Computed values

Within r²SCAN, La4C5 (No. 55) is found to have a La 5d PDOS at EF (states/eV/La atom) of 0.62, a La 4f PDOS at EF (states/eV/La atom) of 0.080 and a C 2p PDOS at EF (states/eV/C atom) of 0.21.
W5Al (No. 65) was studied in r²SCAN, where its W 5d PDOS at EF (states/eV/W atom) equals 0.42 and its Al 3p PDOS at EF (states/eV/Al atom) equals 0.061.
CrRhPt (No. 107) was studied in r²SCAN, where its Cr 3d PDOS at EF (states/eV/Cr atom) equals 0.54, its Rh 4d PDOS at EF (states/eV/Rh atom) equals 0.73 and its Pt 5d PDOS at EF (states/eV/Pt atom) equals 0.33.
Mn6Co5Pt (Immm) was studied in r²SCAN, where its Mn 3d PDOS at EF (states/eV/Mn atom) equals 0.62, its Co 3d PDOS at EF (states/eV/Co atom) equals 0.74 and its Pt 5d PDOS at EF (states/eV/Pt atom) equals 0.35.
Within r²SCAN, Ba2InTiO6 (No. 225) is found to have a Ba 5d PDOS at EF (states/eV/Ba atom) of 0.038, an In 5s PDOS at EF (states/eV/In atom) of 0.001, an In 5p PDOS at EF (states/eV/In atom) of 0.023, a Ti 3d PDOS at EF (states/eV/Ti atom) of 0.021 and an O 2p PDOS at EF (states/eV/O atom) of 0.92.
Within r²SCAN, Ca5ScAg6 (No. 65) is found to have a Ca 3d PDOS at EF (states/eV/Ca atom) of 0.68, a Sc 3d PDOS at EF (states/eV/Sc atom) of 1.78 and an Ag 4d PDOS at EF (states/eV/Ag atom) of 0.039.
Within r²SCAN, MgCoCu (No. 74) is found to have a Co 3d PDOS at EF (states/eV/Co atom) of 0.81 and a Cu 3d PDOS at EF (states/eV/Cu atom) of 0.13.
Cu5Sn4 (P21/c) was studied in r²SCAN, where its Cu 3d PDOS at EF (states/eV/Cu atom) equals 0.098, its Sn 5s PDOS at EF (states/eV/Sn atom) equals 0.11 and its Sn 5p PDOS at EF (states/eV/Sn atom) equals 0.39.
BaCaAuSi3 (No. 69) was studied in r²SCAN, where its Ba 5d PDOS at EF (states/eV/Ba atom) equals 0.18, its Ca 3d PDOS at EF (states/eV/Ca atom) equals 0.15, its Au 5d PDOS at EF (states/eV/Au atom) equals 0.031 and its Si 3p PDOS at EF (states/eV/Si atom) equals 0.13.
Ca3Au2Ga (P4/mmm) was studied in r²SCAN, where its Ca 3d PDOS at EF (states/eV/Ca atom) equals 0.51, its Au 5d PDOS at EF (states/eV/Au atom) equals 0.051, its Ga 4s PDOS at EF (states/eV/Ga atom) equals 0.047 and its Ga 4p PDOS at EF (states/eV/Ga atom) equals 0.84.
Mg2MnAl3 (Cmcm) was studied in r²SCAN, where its Mn 3d PDOS at EF (states/eV/Mn atom) equals 0.64 and its Al 3p PDOS at EF (states/eV/Al atom) equals 0.22.
Within r²SCAN, MgAuZn3 (P21/m) is found to have an Au 5d PDOS at EF (states/eV/Au atom) of 0.037 and a Zn 3d PDOS at EF (states/eV/Zn atom) of 0.007.
Within r²SCAN, Sr2In4Ga3Al (No. 115) is found to have a Sr 4d PDOS at EF (states/eV/Sr atom) of 0.14, an In 5s PDOS at EF (states/eV/In atom) of 0.051, an In 5p PDOS at EF (states/eV/In atom) of 0.15, a Ga 4s PDOS at EF (states/eV/Ga atom) of 0.033, a Ga 4p PDOS at EF (states/eV/Ga atom) of 0.17 and an Al 3p PDOS at EF (states/eV/Al atom) of 0.12.
Cu2GeSe3 (P31m) was studied in r²SCAN, where its Cu 3d PDOS at EF (states/eV/Cu atom) equals 0.28, its Ge 4s PDOS at EF (states/eV/Ge atom) equals 0.34, its Ge 4p PDOS at EF (states/eV/Ge atom) equals 0.18 and its Se 4p PDOS at EF (states/eV/Se atom) equals 0.47.
CaYbAsCl (No. 160) was studied in r²SCAN+rVV10, where its Ca 3d PDOS at EF (states/eV/Ca atom) equals 0.013, its Yb 5d PDOS at EF (states/eV/Yb atom) equals 0.012, its Yb 4f PDOS at EF (states/eV/Yb atom) equals 1.46, its As 4s PDOS at EF (states/eV/As atom) equals 0.00, its As 4p PDOS at EF (states/eV/As atom) equals 0.012 and its Cl 3p PDOS at EF (states/eV/Cl atom) equals 0.002.
Within r²SCAN, La2Pd4Al3Sn (No. 115) is found to have a La 5d PDOS at EF (states/eV/La atom) of 0.92, a La 4f PDOS at EF (states/eV/La atom) of 0.089, a Pd 4d PDOS at EF (states/eV/Pd atom) of 0.21, an Al 3p PDOS at EF (states/eV/Al atom) of 0.71, a Sn 5s PDOS at EF (states/eV/Sn atom) of 0.022 and a Sn 5p PDOS at EF (states/eV/Sn atom) of 0.36.
LaPtAuAl5 (Imm2) was studied in r²SCAN, where its La 5d PDOS at EF (states/eV/La atom) equals 0.45, its La 4f PDOS at EF (states/eV/La atom) equals 0.12, its Pt 5d PDOS at EF (states/eV/Pt atom) equals 0.14, its Au 5d PDOS at EF (states/eV/Au atom) equals 0.070 and its Al 3p PDOS at EF (states/eV/Al atom) equals 0.22.
HfFe2Al5 (I4/mmm) was studied in r²SCAN, where its Hf 5d PDOS at EF (states/eV/Hf atom) equals 0.56, its Fe 3d PDOS at EF (states/eV/Fe atom) equals 1.11 and its Al 3p PDOS at EF (states/eV/Al atom) equals 0.14.
Within r²SCAN, Ca3Sn5 (No. 63) is found to have a Ca 3d PDOS at EF (states/eV/Ca atom) of 0.29, a Sn 5s PDOS at EF (states/eV/Sn atom) of 0.033 and a Sn 5p PDOS at EF (states/eV/Sn atom) of 0.33.
Y2MgCo5B2 (P4/mbm) was studied in r²SCAN, where its Y 4d PDOS at EF (states/eV/Y atom) equals 0.44, its Co 3d PDOS at EF (states/eV/Co atom) equals 0.53 and its B 2p PDOS at EF (states/eV/B atom) equals 0.21.
Within r²SCAN, Mg2Rh4Pt2B (No. 139) is found to have a Rh 4d PDOS at EF (states/eV/Rh atom) of 0.95, a Pt 5d PDOS at EF (states/eV/Pt atom) of 0.55 and a B 2p PDOS at EF (states/eV/B atom) of 0.28.
Within r²SCAN, RhCuZn2 (Fm-3m) is found to have a Rh 4d PDOS at EF (states/eV/Rh atom) of 0.60, a Cu 3d PDOS at EF (states/eV/Cu atom) of 0.12 and a Zn 3d PDOS at EF (states/eV/Zn atom) of 0.011.
Within r²SCAN, SrLaZn2 (No. 123) is found to have a Sr 4d PDOS at EF (states/eV/Sr atom) of 0.58, a La 5d PDOS at EF (states/eV/La atom) of 1.04, a La 4f PDOS at EF (states/eV/La atom) of 0.15 and a Zn 3d PDOS at EF (states/eV/Zn atom) of 0.008.
CrFePd14 (P4/mmm) was studied in r²SCAN, where its Cr 3d PDOS at EF (states/eV/Cr atom) equals 1.52, its Fe 3d PDOS at EF (states/eV/Fe atom) equals 0.30 and its Pd 4d PDOS at EF (states/eV/Pd atom) equals 1.01.